DFT results

[DFT (r2SCAN)] tetragonal K₂RaNb₂O₇ (I4/mmm, no. 139): electron effective mass in the ab plane = 0.33 m₀
[r²SCAN+rVV10] monoclinic PoCl₃F (C2/m, no. 12): electron effective mass along the b axis = 0.55 m₀, effective mass m_n* for electrons 17° away from the a axis = 1.9 m₀, electron effective mass along a direction 17° from the reciprocal axis c* = 6.0 m₀
[r²SCAN+rVV10] tetragonal Sr₈P₅H (I-4, no. 82): electron effective mass in the ab plane = 2.6 m₀, electron effective mass along c = 1.4 m₀
[DFT (r2SCAN)] Cs2KZn2F7 (I4/mmm): electron effective mass in the ab plane = 0.48 m₀, electron effective mass along c = 0.50 m₀
[r²SCAN+rVV10] Pr2(C2O4)3·6H2O (P21/c): electron effective mass along the b axis = 2.4 m₀, electron effective mass m_e* at 4° from c = 49 m₀
[r²SCAN+rVV10] orthorhombic La₂Se₂S (Ibam, no. 72): electron effective mass along the b axis = 0.34 m₀, electron effective mass along c = 0.42 m₀, electron effective mass along [100] = 1.0 m₀
[r²SCAN+rVV10] monoclinic PaSnBr₆ (C2/m, no. 12): effective mass m_n* for electrons 10° away from the a axis = 2.5 m₀, electron effective mass along a direction 10° from the reciprocal axis c* = 28 m₀
[r²SCAN+rVV10] orthorhombic iridium(VI) fluoride: electron effective mass along [100] = 20 m₀
[DFT (r2SCAN)] BaZnTi2O6 (C2/c): effective electron mass at 14° to the [10−1] direction = 2.4 m₀, effective electron mass at 8° to the [101] direction = 4.2 m₀
[DFT (r2SCAN)] monoclinic Fr₂Rb₃IO₆ (C2/m, no. 12): electron effective mass perpendicular to the bc plane = 0.38 m₀, electron effective mass along the b axis = 0.39 m₀, electron effective mass along c = 0.39 m₀
[r²SCAN+rVV10] triclinic C₁₀H₁₁N₃OS (P-1, no. 2): electron effective mass along [100] = 2.2 m₀
[DFT (r2SCAN)] orthorhombic Sc₂TiO₅ (Cmc2₁, no. 36): electron effective mass along [100] = 1.3 m₀, electron effective mass along c = 10 m₀
[r²SCAN+U+rVV10] Rb2V3Cl8 (C2/m): electron effective mass along the b axis = 1.7 m₀, electron effective mass along a direction 2° from the reciprocal axis c* = 14 m₀, effective mass m_n* for electrons 2° away from the a axis = 21 m₀
[DFT (r2SCAN)] monoclinic Na₃PaS₄ (P2/c, no. 13): electron effective mass along c = 9.9 m₀, electron effective mass perpendicular to the bc plane = 27 m₀
[DFT (r2SCAN)] monoclinic SrNb(PO₄)₂ (C2/m, no. 12): electron effective mass along the b axis = 4.7 m₀, effective mass of electrons at an angle of 2° to the normal of the (100) plane = 5.0 m₀, electron effective mass m_e* at 2° from c = 14 m₀
[r²SCAN+rVV10] rhombohedral K₄SmHo₃Se₈ (R-3m, no. 166): electron effective mass in the ab plane = 0.49 m₀, electron effective mass along c = 0.76 m₀
[DFT (r2SCAN)] NaLiMgSe2 (P3m1): electron effective mass in the ab plane = 0.23 m₀, electron effective mass along c = 0.27 m₀
[r²SCAN+rVV10] C12H8CdN4O2 (P21/c): electron effective mass along the b axis = 3.8 m₀, electron effective mass m_e* at 2° from c = 4.3 m₀
[DFT (r2SCAN)] orthorhombic CoCr₂SeS₃ (Imm2, no. 44): electron effective mass along [100] = 2.4 m₀, electron effective mass along the b axis = 2.5 m₀, electron effective mass along c = 2.8 m₀
[DFT (r2SCAN)] trigonal PbNbVO₆ (P3, no. 143): electron effective mass in the ab plane = 3.0 m₀, electron effective mass along c = 3.9 m₀
[DFT (r2SCAN)] rhombohedral CaBeAsH (R-3m, no. 166): electron effective mass in the ab plane = 0.39 m₀, electron effective mass along c = 0.68 m₀
[r²SCAN+U] rhombohedral La₂MgVO₆ (R-3, no. 148): electron effective mass in the ab plane = 9.1 m₀, electron effective mass along c = 3.9 m₀
[r²SCAN+rVV10] monoclinic Pb₃SI₃Br (P2₁/m, no. 11): electron effective mass along a direction 17° from the reciprocal axis c* = 0.34 m₀, electron effective mass along the b axis = 0.46 m₀, effective mass m_n* for electrons 17° away from the a axis = 0.96 m₀
[r²SCAN+rVV10] orthorhombic SiNF (Pmn2₁, no. 31): electron effective mass along [100] = 0.25 m₀, electron effective mass along c = 1.2 m₀, electron effective mass along the b axis = 9.3 m₀
[r²SCAN+U] monoclinic K₂FeF₆ (C2/m, no. 12): electron effective mass along the b axis = 2.5 m₀, electron effective mass along c = 20 m₀
[r²SCAN+rVV10] monoclinic Rb₃CrPu₂Se₆ (C2/m, no. 12): electron effective mass along the b axis = 1.7 m₀, electron effective mass along [100] = 1.9 m₀, out-of-plane (⊥ ab) electron effective mass m* = 9.2 m₀
[DFT (r2SCAN)] monoclinic La₃AuO₆ (P2/m, no. 10): electron effective mass along the b axis = 0.73 m₀, effective electron mass at 22° to the [10−1] direction = 1.7 m₀, effective electron mass at 10° to the [101] direction = 4.5 m₀
[r²SCAN+rVV10] monoclinic C₇H₁₉Cl₂N₃OPtS (Cc, no. 9): electron effective mass along c = 1.5 m₀, electron effective mass perpendicular to the bc plane = 20 m₀
[r²SCAN+rVV10] monoclinic Ra₂VS₄ (P2₁/m, no. 11): electron effective mass along the b axis = 2.8 m₀, electron effective mass along a direction 5° from the reciprocal axis c* = 5.8 m₀, effective mass m_n* for electrons 5° away from the a axis = 17 m₀
[DFT (r2SCAN)] hexagonal Nd₃CuGeS₇ (P6₃, no. 173): electron effective mass in the ab plane = 0.93 m₀, electron effective mass along c = 0.66 m₀
[DFT (r2SCAN)] rhombohedral Na₂Sn(BO₃)₂ (R-3, no. 148): electron effective mass in the ab plane = 0.53 m₀, electron effective mass along c = 0.50 m₀
[DFT (r2SCAN)] Pa2N3H (C2/m): electron effective mass along the b axis = 2.5 m₀, electron effective mass m_e* at 15° from c = 7.1 m₀, effective mass of electrons at an angle of 15° to the normal of the (100) plane = 15 m₀